Simulation summary

- Br4CrCu [P2/m]: vdW-DF2 conventional cell volume (6 atoms) 166.1 Å³